Q: What does DFT (r2SCAN) give for Zr10AlSnSb4 (I422)?
A: The reflectivity (450 nm) is 41 %, the reflectivity (550 nm) is 44 %, the reflectivity (633 nm) is 49 % and the reflectivity (650 nm) is 49 %.

Q: What does r2SCAN+rVV10 give for Sn3Se3S (Cmcm)?
A: The reflectivity (450 nm) is 50 %, the reflectivity (550 nm) is 44 %, the reflectivity (633 nm) is 41 % and the reflectivity (650 nm) is 41 %.

Task: estimate the DFT (r2SCAN) result for CaY2Cu4Ga2 (C2/m).
Answer: reflectivity (450 nm) 50 %, reflectivity (550 nm) 64 %, reflectivity (633 nm) 66 % and reflectivity (650 nm) 66 %

Q: What does DFT (r2SCAN) give for BaAu4In2 (I4/mmm)?
A: The reflectivity (450 nm) is 63 %, the reflectivity (550 nm) is 68 %, the reflectivity (633 nm) is 69 % and the reflectivity (650 nm) is 69 %.

Task: estimate the DFT (r2SCAN) result for Sr2P3 (Pnna).
Answer: reflectivity (450 nm) 28 %, reflectivity (550 nm) 28 %, reflectivity (633 nm) 30 % and reflectivity (650 nm) 30 %

Task: estimate the DFT (r2SCAN) result for Ca3Zn8Ga (R3m).
Answer: reflectivity (450 nm) 79 %, reflectivity (550 nm) 79 %, reflectivity (633 nm) 79 % and reflectivity (650 nm) 79 %

Q: What does DFT (r2SCAN) give for Rh3Ir2Zn (P4/mmm)?
A: The reflectivity (450 nm) is 72 %, the reflectivity (550 nm) is 77 %, the reflectivity (633 nm) is 75 % and the reflectivity (650 nm) is 74 %.

Q: What does DFT (r2SCAN) give for Mg5Sn2 (Cmcm)?
A: The reflectivity (450 nm) is 71 %, the reflectivity (550 nm) is 67 %, the reflectivity (633 nm) is 64 % and the reflectivity (650 nm) is 63 %.